First-principles data

PBEsol+U gives rhombohedral Ba$_6$Ni$_5$O$_{15}$ (R32) a high-frequency dielectric constant ε$_∞$ of 6.21, an ionic contribution to the dielectric constant of 13.3, a n of 2.49, a birefringence δ of 0.460, a reflectance in the transparent region below the gap of 0.183 and an electronic polarizability α$_e$ of 53.6 Å³ per formula unit.
r2SCAN+U predicts that La3NiAl2O9 (P321) (remark: metallic, and in good metals electrons carry most of the heat) has a longitudinal sound velocity of 6.91 km s⁻¹, a S-wave velocity V$_S$ of 3.82 km s⁻¹, a v$_m$ of 4.26 km s⁻¹, a Debye temperature of 569 K and a κ$_L$,min of 1.6 W/mK.
r2SCAN+rVV10 predicts that Cd3In2Br8 (C2/m) has an electron density-of-states effective mass of 0.70 m0, a 300 K effective density of conduction-band states N$_C$ of 1.5e+19 cm^-3, a CB1–CB2 separation of 0.22 eV, a hole effective mass m$_p$* of 1.2 m0, a m$_{dh}$* of 2.9 m0 and an effective density of states at the valence band edge at 300 K of 1.2e+20 cm^-3.
r2SCAN predicts that monoclinic TiRhSn (Cm) has a single-crystal elastic constant C11 of 248 GPa, a single-crystal elastic constant C12 of 103 GPa, a single-crystal elastic constant C13 of 105 GPa, a single-crystal elastic constant C22 of 254 GPa, a single-crystal elastic constant C23 of 83.3 GPa and a single-crystal elastic constant C33 of 199 GPa.